Computed values

compound & space group & theory & spin-splitting energy ΔE (VB) [meV] & k-linear spin-splitting coefficient of the valence band [eV Å] & spin splitting Δ_CB [meV] & CB spin-splitting coefficient α [eV Å] \\
\hline
YPtF7 & P21/c & r²SCAN with spin–orbit coupling & 0.00 & 0.00 & 0.00 & 0.00 \\
NaIBr & C2/m & r²SCAN with spin–orbit coupling & 0.00 & 0.00 & 0.00 & 0.00 \\
KSrPS4 & Pnma & r²SCAN with spin–orbit coupling & 0.00 & 0.00 & 0.00 & 0.00 \\
C6H10Cl2Cu2N2O2 & C2/c & r²SCAN with spin–orbit coupling & 0.00 & 0.00 & 0.00 & 0.00 \\